Calculated properties

DFT (PBE) run on Fe3InO6 (space group R3) finished: cell volume V (hexagonal axes) = 327.3 Å³, number of formula units Z = 3
r2SCAN meta-GGA run on ThCu2Ge2 (space group I4/mmm) finished: cell volume V = 175.4 Å³, number of formula units Z = 2, volume per atom = 17.54 Å³
MACE-MPA-0 (machine-learned potential) run on Ta2GaC (space group R3m) finished: unit cell volume (hexagonal axes, Z = 3) = 172.7 Å³
r2SCAN meta-GGA run on LiHoS2 (space group R-3m) finished: unit cell volume (hexagonal axes) = 241.4 Å³, number of formula units Z = 3